Simulation summary

When a (0001)-oriented rhombohedral Ge2 Se3 surface (R-3m, No. 166) is calculated with r2SCAN+rVV10, the surface energy is 0.18 J/m2.
When orthorhombic As1 Mn1 Nb1 (Pnma, No. 62) is calculated with r2SCAN meta-GGA, the maximum spin moment within an atomic sphere is 2.94 μB, the mean spin-splitting energy over the uppermost 1 eV of the occupied bands is 0.076 eV, the average spin splitting within 1 eV above the conduction band minimum is 0.071 eV, the maximum spin polarisation of the current is 8 % and the E(best non-AM order) − E(best AM order) is 13 meV per magnetic atom.
We ran BEEF-vdW on a (0 0 1)-oriented cubic Si1 Ta1 surface (P213, No. 198) (5.0-Å-thick slab) and found that its work function φ is 4.20 eV.
When orthorhombic As2 Au1 Nd1 (Pnma, No. 62) is calculated with r2SCAN meta-GGA, the Nd 5d electron count per atom (filled states) is 2.2, the Au 5d electron count per atom (filled states) is 9.7, the barycentre of the filled part of the Au 5d band referenced to the Fermi energy is -4.56 eV, the As 4s electron count per atom (filled states) is 1.6, the barycentre of the filled part of the As 4s band referenced to the Fermi energy is -10.94 eV and the As 4p electron count per atom (filled states) is 3.6.
When tetragonal Cl5 Cs2 O1 U1 (I4mm, No. 107) is calculated with r2SCAN+U shifted to the HSE06 gap, the long-wavelength refractive index is 1.68, the electronic contribution to the dielectric constant is 2.82, the index of refraction at 589 nm is 1.70, the optical anisotropy Δn in the long-wavelength limit is 0.024, the optical birefringence at 589 nm is 0.022 and the constringence is 38.
We ran r2SCAN meta-GGA on triclinic Ba13 In2 (P-1, No. 2) and found that its formation energy per atom is -0.16 eV per atom.
When I4/mcm Nb5Ge3(110) on Pca21 ZrO2(110) is calculated with r2SCAN+rVV10, the shortest interatomic distance across the interface is 2.01 Å and the potential step due to the interface dipole is 1.36 eV.
We ran r2SCAN+rVV10 on monoclinic Ag2 Bi2 In1 (P21/m, No. 11) and found that its ρλ product along the least favorable axis is 19.9 ×10⁻¹⁶ Ω m².
When trigonal Bi1 Mg2 Sb1 Sr1 (P3m1, No. 156) is calculated with r2SCAN+rVV10 and r2SCAN (remark: signs depend on the cell's orientation), the d15 is 0.1 pC/N, the d22 is 0.0 pC/N, the d31 is -0.1 pC/N and the d33 is 0.2 pC/N.
When tetragonal Cr3 Ir12 Mn1 (P4/mmm, No. 123) is calculated with r2SCAN meta-GGA, the magnetization is 0.33 T and the spin polarization at the Fermi level is 44 %.
We ran r2SCAN+rVV10 on a substitutionally disordered alloy of Zn0.378Pb0.622Se (Fm-3m, No. 225) (remark: The cell didn't keep the structure that is given, since its atoms moved up to 1.2 Å from their sites, so its values are those of a distorted form) and found that its mean Pb–Se bond distance in the given structure is 3.11 Å and its mean Zn–Se bond distance in the given structure is 2.94 Å.
When rhombohedral F6 Ga1 Rh1 (R32, No. 155) is calculated with r2SCAN meta-GGA, the formation energy per atom is -2.35 eV per atom.
We ran HSE06 hybrid DFT on monoclinic K3 Ni2 O4 (P21/m, No. 11) and found that its calculated minimum direct band gap is 2.29 eV.
We ran r2SCAN+U on tetragonal Mn1 O4 Ru1 (I41md, No. 109) (temperature: 600 K) and found that its Λ_median of heat-carrying phonons is 26 nm, its median vg of heat-carrying phonons is 4.0 km s⁻¹ and its median lifetime of heat-carrying phonons is 6.0 ps.
We ran r2SCAN meta-GGA on monoclinic Al1 Ca3 N3 (P21/c, No. 14) and found that its calculated bandgap is 3.10 eV.
We ran r2SCAN meta-GGA on a (1 0 0)-oriented tetragonal Na2 S4 Si1 Sr1 surface (I-42m, No. 121) and found that its E_vac − E_VBM is 6.20 eV.